{"compound": "AlAs₂BeK", "space_group": "I-4m2", "method": "r2SCAN+rVV10", "average volume per atom [Å³/atom]": 21.6}
{"compound": "TaNb2Mn3", "space_group": "P4/mmm", "method": "DFT-r2SCAN", "compression modulus [GPa]": 239}
{"compound": "SnO(SO4)", "space_group": "C2/c", "system": "(110) surface, ending in O over OS", "method": "DFT-r2SCAN", "surface formation energy [J/m^2]": 0.45}
{"compound": "C₈H₁₂FeKN₈", "space_group": "C2/c", "method": "r2SCAN+rVV10", "heat of formation [eV atom⁻¹]": -0.09}
{"compound": "Ba₂CrO₄", "space_group": "P2₁/c", "method": "r2SCAN+U", "electron m* (∥ b) [m₀]": 1.4, "effective electron mass at 19° to the ab-plane normal [m₀]": 1.4, "electron effective mass along a direction 19° from [100] [m₀]": 2.5}
{"compound": "RbTl2I3", "space_group": "I4/mmm", "method": "r2SCAN shifted to the HSE06 gap with spin–orbit coupling", "long-wavelength refractive index": 2.19, "high-frequency dielectric constant": 4.80, "real refractive index (589 nm)": 2.38, "zero-frequency electronic birefringence Δn(0)": 0.025, "birefringence at 589 nm": 0.060, "optical absorption edge at 1 μm⁻¹ (direct transitions only) [eV]": 2.73}
{"compound": "CsK3Au2Sb2", "space_group": "Pm", "method": "DFT-HSE06", "theoretical widest band gap in the vicinity of the Fermi level [eV]": 1.338, "theoretical ε(lowest unoccupied) − ε(highest occupied) [eV]": 1.338}
{"compound": "Cr₂MgO₅", "space_group": "Cmcm", "method": "r2SCAN+rVV10", "average volume per atom [Å³/atom]": 12.3}